PET-OMat-S (machine-learned potential) run on rhombohedral CrCdF6 (space group #148) finished: unit-cell volume (hexagonal axes, Z = 3) = 366.1 Å³
DFT (PBEsol) run on monoclinic HgCu2SiS3Se (space group #8) finished: unit-cell volume (16 atoms) = 313.6 Å³
SevenNet-0 (machine-learned potential) run on tetragonal InNiCo2 (space group #139) finished: unit-cell volume (Z = 2) = 106.0 Å³
r²SCAN+rVV10 run on tetragonal RuMnYSi2 (space group #119) finished: unit-cell volume = 161.8 Å³, number of atoms in the cell = 10, volume per atom = 16.18 Å³
r2SCAN meta-GGA run on Hf5C4S2 (space group P-3m1) finished: unit-cell volume (Z = 1) = 165.2 Å³, volume per atom = 15.02 Å³
r²SCAN+rVV10 run on tetragonal MnK4S4 (space group #137) finished: unit-cell volume (Z = 2) = 506.3 Å³
MACE-MPA-0 (machine-learned potential) run on tetragonal NpOSe (space group #129) finished: unit-cell volume (Z = 2) = 104.7 Å³, volume per atom = 17.45 Å³
DFT (PBEsol) run on hexagonal CrMgN2 (space group #194) finished: unit-cell volume = 67.72 Å³, number of formula units Z = 2